Computed values

tetragonal Ag2GeTe4Zn [I-4]
functional: r²SCAN + SOC
remark: The undoped crystal's own electrons and holes change the coefficient by 10 μV/K or more up to 10¹⁹ per cm³ at 600 K and up to 10¹⁹ at 900 K, and the second set's often at heavier doping and lower temperature too. Those values, of which some even have their sign reversed, hang on the gap, and on giving electrons and holes the same relaxation time. r2SCAN usually makes a gap too narrow. HSE06 gives these bands a gap of 0.72 eV
Seebeck coefficient at zero doping and 300 K with 1/τ(E) ∝ DOS(E): -426 μV K⁻¹
Seebeck coefficient at zero doping and 600 K with 1/τ(E) ∝ DOS(E): -190 μV K⁻¹
Seebeck coefficient at zero doping and 900 K with 1/τ(E) ∝ DOS(E): -106 μV K⁻¹